Computed values

r²SCAN predicts that trigonal TiNiGe (P3m1) has a cell volume (15 atoms) of 218.1 Å³.

PBE+D3 predicts that tetragonal GaAlN2 (P4/mmm) has a cell volume V of 35.82 Å³ and a number of formula units Z of 1.

vdW-DF-C09 gives tetragonal SrAl2 (I41/amd) a unit cell volume of 323.3 Å³, a number of formula units Z of 4 and a volume per atom of 26.94 Å³.

rev-vdW-DF2 gives tetragonal Cd4SSe3 (P4/mmm) (remark: doubtful) a cell volume of 178.2 Å³ and a number of formula units Z of 1.

PET-OMAD-S+D3(BJ) (machine-learned potential) gives trigonal PbSnP2 (P3m1) a cell volume V of 113.6 Å³, a number of formula units Z of 1 and a volume per atom of 28.39 Å³.

r2SCAN+rVV10 predicts that cubic TaIrSi (F-43m) has a cell volume V (Z = 4) of 205.9 Å³ and a volume per atom of 17.16 Å³.

r2SCAN+rVV10 gives trigonal In2AsSe (P-3m1) a cell volume of 232.6 Å³ and a number of atoms in the cell of 8.

HSE gives InGa2B2As5 (R3m) a volume of the unit cell (hexagonal axes) of 602.2 Å³ and a number of formula units Z of 3.